Simulation summary

We ran GW (G0W0 from PBEsol) on AlIn3N4 (space group P-43m) and found that its computed energy gap is 1.13 eV.
We ran SCAN on a silicon-for-aluminum substitution (site 2 of 2) in ordered AlAs0.5Sb0.5 (space group P2, No. 3) (1/12 substitution) (remark: doubtful: it includes the strain energy of another functional's geometry) and found that its substitution energy is 1.89 eV.